Calculated properties

Al2 Cu1 Pd6 in No. 69 by PET-OMAD-S (machine-learned potential) → unit cell volume 499.0 Å³, number of atoms in the cell 36, volume per atom 13.86 Å³
Ir2PdZn4 in I4/mmm by PET-OMAD-S (machine-learned potential) → unit cell volume (14 atoms) 207.5 Å³
Ge2 Ni1 in No. 139 by DFT (r2SCAN) → unit-cell volume 88.64 Å³, number of formula units Z 2
Ag1 Cs1 F2 in No. 123 by PET-MAD-S 1.6 (machine-learned potential) → conventional cell volume 84.90 Å³, number of formula units Z 1
As2 In4 N1 P1 in No. 156 by HISS → cell volume (Z = 1) 190.0 Å³
Ga2 Mg2 S3 Te2 in No. 164 by r2SCAN+rVV10 → conventional cell volume 215.0 Å³, number of atoms in the cell 9, volume per atom 23.89 Å³
1T-TiSe2 in P-3m1 by DFT (LDA) → volume of the conventional unit cell (Z = 1) 59.24 Å³
Ir1 Na2 O6 Sn1 in No. 14 by DFT (r2SCAN) → unit cell volume 226.4 Å³, number of formula units Z 2
USb2 in P4/nmm by PET-OMat-S (machine-learned potential) → unit cell volume 162.1 Å³, number of formula units Z 2, volume per atom 27.02 Å³
Ga2 S3 Y6 in No. 12 by DFT (r2SCAN) → cell volume 540.8 Å³, number of formula units Z 2, volume per atom 24.58 Å³
Cd6 Se7 Zn1 in No. 160 by PET-OMat-S (machine-learned potential) → unit cell volume (hexagonal axes) 1218 Å³, number of formula units Z 3
Fe3 Ni1 O4 in No. 47 by DFT-PBEsol → cell volume 75.67 Å³, number of formula units Z 1, volume per atom 9.459 Å³